Simulation summary

GaIn3Ir4B2 [Cm, no. 8] by DFT-r2SCAN → magnetization M 0.00 Bohr magnetons per atom
PtI2 [Pnnm, no. 58] by r2SCAN+D4 → magnetization M 0.00 Bohr magnetons per atom
Ru2LiB2 [I41/amd, no. 141] by DFT-r2SCAN → magnetization M 0.00 Bohr magnetons per atom
La2BrF7 [Cm, no. 8] by r2SCAN+rVV10 → magnetization M 0.00 Bohr magnetons per atom